Computed values

r2SCAN+rVV10 gives La3BiO (Pm-3m) a shear modulus of 29.0 GPa, a Young's modulus of 77.3 GPa, a Poisson ratio of 0.33, a density of 8.29 g/cm³, a hydrostatic bulk modulus of 77.4 GPa and a universal anisotropy index of 0.03.
r2SCAN meta-GGA gives orthorhombic Ge2IrNi (No. 31) a shear modulus of 86 GPa and a Young's modulus of 220 GPa.
r2SCAN meta-GGA gives Y2Co3Ni (R-3m) a shear modulus of 45.7 GPa, a Young's modulus of 121 GPa, a Poisson ratio of 0.32, a density of 7.38 g/cm³, a hydrostatic bulk modulus of 110 GPa and a universal anisotropy index of 0.40.
r2SCAN meta-GGA gives Heusler Pd2HfAl (Fm-3m) a shear modulus of 22 GPa and a Young's modulus of 63 GPa.